{"formula": "SrLaInO4", "sg": "Pca2_1, #29", "case": "Li atom occupying a Sr lattice site, growth conditions giving the lowest defect formation energy", "xc": "r2SCAN with HSE06 band edges", "defect formation energy at mid-gap [eV]": 0.81}
{"formula": "BaPtS2", "sg": "Cmcm", "xc": "HSE06+SOC", "intrinsic conductivity per unit relaxation time (σ/τ) at T = 600 K [×10¹⁸ per Ω m s]": 0.0014, "intrinsic conductivity per unit relaxation time (σ/τ) at T = 900 K [×10¹⁸ per Ω m s]": 0.051}
{"formula": "NaV3Br8", "sg": "R-3m, #166", "xc": "r2SCAN+U+rVV10", "calculated energy gap Eg in the insulating spin channel [eV]": 4.35}
{"formula": "Pd4In3Ga", "sg": "R3", "xc": "r²SCAN", "bare plasma frequency ωpl [eV]": 5.01, "Fermi velocity vF (rms) [×10⁵ m/s]": 7.38, "ρλ [×10⁻¹⁶ Ω m²]": 15.1, "smallest intraband plasma frequency [eV]": 4.90, "ħω_p (max) [eV]": 5.21, "ρλ product along the best axis [×10⁻¹⁶ Ω m²]": 14.0}
{"formula": "LaCo6Ge6", "sg": "P6/mmm, #191", "xc": "r²SCAN", "average net Bader charge per La atom [e]": 1.35, "average net Bader charge per Co atom [e]": -0.09, "average net Bader charge per Ge atom [e]": -0.14}
{"formula": "Ta3O7F", "sg": "Cmmm", "xc": "r²SCAN", "ρ [g/cm³]": 7.17, "ΔE vs. competing phases [meV/atom]": 69, "cohesive energy [eV/atom]": 7.15}
{"formula": "AgAlSe2(110) on top of Si(111)", "xc": "r2SCAN+rVV10 with HSE06 band edges", "hole barrier from AgAlSe2 into Si [eV]": -1.23}
{"formula": "Ca2PtAu3Al4", "sg": "P-4m2, #115", "xc": "r²SCAN", "K0 [GPa]": 92}
{"formula": "perovskite strontium hafnium sulfide", "case": "vacant S site, multiplicity 4, Wyckoff letter c, fractional position 0.48, 0.25, 0.59", "xc": "HSE", "remark": "further charges may be stable", "transition level ε(2+/+) measured down from the CBM [eV]": 0.02, "transition level ε(+/0) measured from the VBM [eV]": 2.32, "transition level ε(+/0) measured down from the CBM [eV]": 0.00}
{"formula": "Ba2RhRuO6", "sg": "C2/m, #12", "xc": "r2SCAN shifted to the HSE06 gap", "calculated E_onset − Eg [eV]": 0.09, "absorption threshold for vertical transitions at α = 10 μm⁻¹ [eV]": 1.97, "absorption coefficient at 589 nm from direct transitions [per μm]": 14, "ideal PCE at 0.5 μm absorber thickness (direct transitions only) [%]": 28.7}
{"formula": "Tl2CaS2", "sg": "R-3m, #166", "xc": "r2SCAN+rVV10", "E_f [eV/atom]": -1.23}
{"formula": "MgScTi", "sg": "I4mm", "xc": "HSEsol", "calculated band gap [eV]": 0.00}